Simulation summary

Q: What does r²SCAN+rVV10 give for orthorhombic Cs<sub>2</sub>MgCl<sub>4</sub> in Pnma, no. 62?
A: The shear modulus of elasticity is 6.8 GPa, the Young's modulus (Y) is 17.8 GPa, the Poisson coefficient is 0.30, the crystal density is 3.08 g/cm3, the bulk modulus −V(∂P/∂V) is 14.4 GPa and the universal anisotropy index A^U is 0.50.

Task: estimate the r²SCAN+rVV10 result for C4H10I3NZr in P-1.
Answer: shear modulus of elasticity 5.7 GPa, Young's modulus (Y) 14.0 GPa, Poisson coefficient 0.23, crystal density 3.26 g/cm3, bulk modulus −V(∂P/∂V) 7.8 GPa and universal anisotropy index A^U 1.0

Q: What does r²SCAN+U give for monoclinic BaMn<sub>2</sub>Fe<sub>4</sub>O<sub>11</sub> in Cc, no. 9?
A: The shear modulus of elasticity is 83.7 GPa, the Young's modulus (Y) is 215 GPa, the Poisson coefficient is 0.29, the crystal density is 5.47 g/cm3, the bulk modulus −V(∂P/∂V) is 159 GPa and the universal anisotropy index A^U is 0.40.

Task: estimate the r²SCAN+U result for SrCo(AsO4)(OH) in P212121.
Answer: shear modulus of elasticity 44.8 GPa, Young's modulus (Y) 115 GPa, Poisson coefficient 0.28, crystal density 4.72 g/cm3, bulk modulus −V(∂P/∂V) 87.6 GPa and universal anisotropy index A^U 0.23

Task: estimate the r²SCAN result for hexagonal TiTcGe in P-62m, no. 189.
Answer: shear modulus of elasticity 108 GPa and Young's modulus (Y) 275 GPa

Task: estimate the r²SCAN+rVV10 result for LiInGaAsTe2 in Imm2.
Answer: shear modulus of elasticity 17 GPa and Young's modulus (Y) 44 GPa

Q: What does r²SCAN give for orthorhombic Ti<sub>6</sub>ZnAl<sub>5</sub> in Cmmm, no. 65?
A: The shear modulus of elasticity is 72.7 GPa, the Young's modulus (Y) is 180 GPa, the Poisson coefficient is 0.24, the crystal density is 4.21 g/cm3, the bulk modulus −V(∂P/∂V) is 114 GPa and the universal anisotropy index A^U is 1.3.

Q: What does r²SCAN give for Y5VB6C3 in P3m1?
A: The shear modulus of elasticity is 123 GPa and the Young's modulus (Y) is 295 GPa.

Task: estimate the r²SCAN+rVV10 result for Ba(SH)2 in P-3m1.
Answer: shear modulus of elasticity 5 GPa and Young's modulus (Y) 14 GPa

Task: estimate the r²SCAN+rVV10 result for Sr5SnS6 in C2/m.
Answer: shear modulus of elasticity 33.7 GPa, Young's modulus (Y) 84.1 GPa, Poisson coefficient 0.25, crystal density 3.86 g/cm3, bulk modulus −V(∂P/∂V) 55.5 GPa and universal anisotropy index A^U 0.86

Q: What does r²SCAN give for tetragonal Ir<sub>4</sub>SiP in P4/mmm, no. 123?
A: The shear modulus of elasticity is 82.2 GPa, the Young's modulus (Y) is 225 GPa, the Poisson coefficient is 0.37, the crystal density is 15.8 g/cm3, the bulk modulus −V(∂P/∂V) is 289 GPa and the universal anisotropy index A^U is 3.7.

Q: What does r²SCAN give for trigonal PtB (platinum monoboride) in P-3m1, no. 164?
A: The shear modulus of elasticity is 68.0 GPa, the Young's modulus (Y) is 184 GPa, the Poisson coefficient is 0.36, the crystal density is 14.7 g/cm3, the bulk modulus −V(∂P/∂V) is 210 GPa and the universal anisotropy index A^U is 0.86.
In the lab, PtB (hexagonal, P63/mmc) shows a density of 17.25 g/cm³ (theoretical density).